Computed values

PBEsol+DMFT at 600 K with a fixed double counting, paramagnetic gives YFe$_{2}$H$_{3}$ [R$\bar{3}$m] (double counting: fixed, kelvin: 600) a DMFT spectral gap in the paramagnetic state of 0.0 eV, a largest screened local moment along one axis from paramagnetic DMFT of 2.8 μB and a maximum root-mean-square z component of the instantaneous local moment in DMFT of 2.94 μB.
PBEsol+DMFT at 600 K, paramagnetic predicts that Na$_{2}$CrMoS$_{4}$ [P3m1] (double counting: following, kelvin: 600) has a DMFT spectral gap in the paramagnetic state of 0.6 eV, a largest screened local moment along one axis from paramagnetic DMFT of 3.1 μB and a maximum root-mean-square z component of the instantaneous local moment in DMFT of 3.33 μB.